Calculations on TiNb₂Si₆ in #21 with DFT-r2SCAN yield a D(EF) of 0.23 per eV per atom.
With DFT-r2SCAN, we obtain for Nb₅Rh₆Pd in #71 a volume per atom of 15 A^3/atom.
Calculations on n-type conduction in chalcopyrite GaAlAs₂ with r²SCAN with spin–orbit coupling yield a S (900 K, doping 1e+18 cm⁻³) of -693 μV/K, a S (900 K, doping 1e+19 cm⁻³) of -495 μV/K, a S (900 K, doping 1e+20 cm⁻³) of -302 μV/K and a S (900 K, doping 1e+21 cm⁻³) of -136 μV/K.
Calculations on In₂AlNAs₂ in #156 with r²SCAN+SOC yield an electronic density of states near the Fermi level (within about 0.2 eV) of 0.092 states/eV per atom.